Sc5In2N7 (I4/mmm); MACE-MPA-0 (machine-learned potential); unit-cell volume (28 atoms) 334.3 Å³
rhombohedral Rh4OsHf4Mg (R-3m); PBE; unit-cell volume (hexagonal axes) 512.4 Å³; number of formula units Z 3; volume per atom 17.08 Å³
AgV3Co2O8 (P-1); PBE+U; unit-cell volume (14 atoms) 162.0 Å³
monoclinic ScCa2Se3 (C2/m); HSEsol; unit-cell volume (12 atoms) 275.5 Å³
hexagonal InPtTi (P-62m); BEEF-vdW; unit-cell volume (Z = 3) 163.8 Å³
monoclinic Sn2CdPbSe4 (P2/m); r2SCAN; unit-cell volume 214.3 Å³; number of atoms in the cell 8
tetragonal zirconium titanate (ZrTiO4) (I-4m2); r2SCAN; unit-cell volume 154.3 Å³; number of atoms in the cell 12; volume per atom 12.86 Å³
marcasite-type osmium diantimonide; r2SCAN+rVV10; unit-cell volume 129.1 Å³; number of atoms in the cell 6; volume per atom 21.52 Å³
cubic CdHgSb (F-43m); LDA; unit-cell volume (Z = 4) 310.4 Å³; volume per atom 25.86 Å³
cubic IrAsSe (P213); r2SCAN+rVV10; unit-cell volume 211.1 Å³; number of atoms in the cell 12
tetragonal Au9Fe7 (I4/mmm); EAM (force field) (remark: not the ground state; doubtful: it relaxed to a cell whose proportions differ from the given one's by over 8%); unit-cell volume 450.7 Å³; number of formula units Z 2
tetragonal Sc2CdO4 (P-42m); MACE-MPA-0 (machine-learned potential); unit-cell volume 120.4 Å³; number of atoms in the cell 7